Simulation summary

According to HSE12s, Ca2GaSn in P4/mmm has a calculated bandgap of 0.00 eV.

At the r²SCAN with HSE06 band edges level, a zinc vacancy defect (VZn) in ZnBe2S3 in Fdd2 (remark: further charges may be stable) shows an unpaired-spin count for q = +2 of 0.00, an unpaired-spin count for q = -1 of 1 and an unpaired-spin count for q = -2 of 0.00.